Calculations on the (01-12) facet of scandium tungstate (Sc2W3O12) (space group R-3c, No. 167) with r²SCAN yield a surface energy σ of 0.39 J/m^2. With r²SCAN, we obtain for the (1 0 0) facet of In4AgCa (space group Cmcm, No. 63) a surface energy σ of 0.63 J/m^2. With r²SCAN, we obtain for the (1 1 0) facet of FeAg2F6 (space group C2/m, No. 12) (outermost layer Ag, subsurface 2 F) a surface energy σ of 0.45 J/m^2. Calculations on the (20-1) surface of Zr24P8H (space group P2) with r²SCAN+rVV10 yield a surface energy σ of 2.13 J/m^2. Calculations on the (1 1 0) facet of AlIr2W (space group P4/mmm, No. 123) (4.0 Å thick film) with SCAN+rVV10 (remark: doubtful: it includes the strain energy of another functional's geometry) yield a surface energy σ of 3.42 J/m^2. With r²SCAN, we obtain for the (10-11) surface of V9Os3Ir2B22 (space group P-6m2) a surface energy σ of 3.43 J/m^2. With r²SCAN+SOC, we obtain for the (1 0 0) facet of iridium monoboride (IrB) (space group P4/nmm, No. 129) (4.3 Å thick film) a surface energy σ of 2.45 J/m^2. With r²SCAN, we obtain for the (0 1 0) facet of BiTiHf (space group Pnma, No. 62) (7.6 Å thick film) a surface energy σ of 1.58 J/m^2. Calculations on the (10-11) surface of TiAu3Zn3 (space group R-3) (11.0 Å film) with LDA (remark: doubtful: it includes the strain energy of another functional's geometry) yield a surface energy σ of 1.25 J/m^2. Calculations on the (11-22) surface of MnCo5Ge3 (space group P63/mcm) with r²SCAN yield a surface energy σ of 1.38 J/m^2. With r²SCAN+rVV10, we obtain for the (13-41) facet of R-13 (CClF3) (space group R3m, No. 160) a surface energy σ of 0.09 J/m^2. Calculations on the (0 1 0) facet of thallous fluoride (TlF) (space group Pmmn, No. 59) (17.8 Å thick film) with HSE06 yield a surface energy σ of 0.12 J/m^2. Measurements on CaCO3 (R-3c) find a surface energy of 0.23 J/m² (experimental). Calculations on the (0 0 1) facet of calcium carbonate (CaCO3) (space group P-1, No. 2) (outermost layer O, subsurface O and CaC) with r²SCAN yield a surface energy σ of 0.42 J/m^2. With TM, we obtain for the (1 1 0) facet of ZnPdZrMg (space group F-43m, No. 216) (18.3 Å thick film) (remark: doubtful: it includes the strain energy of another functional's geometry) a surface energy σ of 1.74 J/m^2. Calculations on the (0 1 0) facet of AuBa (space group Cmcm, No. 63) with r²SCAN yield a surface energy σ of 0.38 J/m^2. Calculations on the (1 0 0) facet of RuLa2Ca (space group C2/m, No. 12) (6.3 Å thick film) with PET-MAD-S 1.6 (machine-learned potential) yield a surface energy σ of 0.45 J/m^2. With r²SCAN, we obtain for the (0 1 1) facet of Al17O21N3 (space group P1, No. 1) a surface energy σ of 1.75 J/m^2. Calculations on the (3 0 1) facet of Zr5Si3 (space group I4/mcm, No. 140) with r²SCAN yield a surface energy σ of 1.95 J/m^2. Calculations on the (111) surface of SnI2Br2 (space group C2/c) with r²SCAN+rVV10 yield a surface energy σ of 0.13 J/m^2. With r²SCAN, we obtain for the (0 0 1) facet of Pt2CsP2 (space group I4/mmm, No. 139) (remark: perhaps lowered by a distortion) a surface energy σ of 0.33 J/m^2. With r²SCAN, we obtain for the (10-11) facet of MgZn2-type Ru2Zr a surface energy σ of 2.50 J/m^2. Calculations on the (01-15) surface of AgTaWO6 (space group R3) with r²SCAN+rVV10 (remark: may be polar) yield a surface energy σ of 1.15 J/m^2. With r²SCAN, we obtain for the (10-1) surface of Ca2Cu3Zn8Al6 (space group P-1) a surface energy σ of 1.14 J/m^2. With HSE06, we obtain for the (0 1 0) facet of AlAu6Y (space group C2/m, No. 12) (10.8 Å thick film) (remark: doubtful: it includes the strain energy of another functional's geometry) a surface energy σ of 1.02 J/m^2. With r²SCAN, we obtain for the (0001) facet of Ni3Ge (space group P63/mmc, No. 194) (ISPIN = 1) a surface energy σ of 1.69 J/m^2. Calculations on the (1 1 0) facet of Pd5Co2Mg4Sb4 (space group P-42m, No. 111) with r²SCAN yield a surface energy σ of 0.77 J/m^2. With r²SCAN, we obtain for the (20-21) surface of C40 TaSi2 (space group P6422) a surface energy σ of 2.32 J/m^2. With r²SCAN+rVV10, we obtain for the (0 0 1) facet of Sn2TlBr5 (space group Pna21, No. 33) a surface energy σ of 0.19 J/m^2. Calculations on the (0 0 1) facet of Ba3P2Se4O4 (space group P-1, No. 2) with r²SCAN yield a surface energy σ of 0.21 J/m^2. Calculations on the (0 0 1) facet of Na2As7Te12 (space group C2/m, No. 12) with r²SCAN yield a surface energy σ of 0.06 J/m^2. With HSE06, we obtain for the (11-20) facet of NaBC (space group P63/mmc, No. 194) (5.6 Å thick film) a surface energy σ of 1.49 J/m^2. With r²SCAN, we obtain for the (10-14) surface of Ca3TbAlTi3O12 (space group R3) a surface energy σ of 1.00 J/m^2.